Formula	Space group	System	Functional	Remark	Result
InGeSe	R$\bar{3}$m, rhombohedral	missing Se atom	r2SCAN+rVV10 with HSE06 band edges	-	transition level above valence band (0/-1) 0.73 eV; transition level below conduction band (0/-1) 0.02 eV
monoclinic HfO$_{2}$	-	N-on-O substitution next to the H interstitial	DFT-HSE06	the host may rearrange around N_O–H_i(+6); N_O–H_i(+6) may not be converged; the host may rearrange around N_O–H_i(+5); N_O–H_i(+5) may not be converged	transition level above valence band (+6/+5) 0.33 eV; transition level below conduction band (+6/+5) 5.36 eV